DFT results

crystal	space group	theory	remark	result
La2C2Te	C2/m	r2SCAN meta-GGA	-	net moment per formula unit 0.00 μB
NbMo$_{3}$Se$_{5}$Te$_{3}$	P3m1	DFT-LDA	-	magnetic moment per formula unit 0.00 μB
CoOsO$_{4}$	C2/m	HSE06 hybrid DFT	-	total magnetic moment 0.00 μB/formula unit
Ba$_{4}$AgSn	C2/c	r2SCAN meta-GGA	-	net magnetisation 0.25 μB per formula unit
Cd$_{3}$GaSb$_{3}$	Pnma	r2SCAN+rVV10	-	net magnetisation 0.00 μB per formula unit
URhIn	P-62m	PBEsol+SOC	other calculations of this phase find no net moment	net magnetisation per formula unit 1.44 μ_B
FePdNi	I4mm	PBEsol+SOC	-	magnetic moment 3.69 μB per formula unit
GeSi8C9	P63cm	r2SCAN+rVV10	-	magnetic moment 0.00 μB per formula unit
Ti$_{2}$Nb$_{4}$O$_{2}$N$_{5}$	P-3m1	r2SCAN meta-GGA	-	magnetic moment per formula unit 0.00 μB
CaV$_{4}$O$_{9}$	P4/n	r2SCAN+U+rVV10	the magnetic order is undecided	net moment per formula unit 0.00 μB
Sr$_{3}$Tl$_{13}$	Im-3m	DFT (PBEsol)	-	net magnetisation per formula unit 0.00 μ_B
GaTaO$_{4}$	Pc	r2SCAN meta-GGA	-	magnetic moment 0.00 μB/formula unit